Q: What does a dielectric-dependent hybrid + SOC give for β-Al0.5Ga1.5O3/β-Al1.5In0.5O3 on β-Al0.5Ga1.5O3(010) (remark: this method failed a lab check: barrier for holes)?
A: The valence band offset ΔEv (positive if lower in β-Al1.5In0.5O3) is 0.292 eV.